First-principles data

We ran DFT (PBEsol) on rhombohedral Zr$_5$CN$_4$ (space group R$\bar{3}$m) and found that its volume of the conventional unit cell (hexagonal axes) is 360.3 Å³ and its number of atoms in the cell is 30.